First-principles data

Compound  Symmetry  Functional  Result
EuNbB4  Cmmm  DFT-r2SCAN  volume of the unit cell (24 atoms) 273.1 Å³; volume per atom 11.38 Å³
barium iron molybdenum oxide Ba₂FeMoO₆  P4/mmm, no. 123  MACE-MPA-0 (machine-learned potential)  volume of the unit cell (10 atoms) 138.5 Å³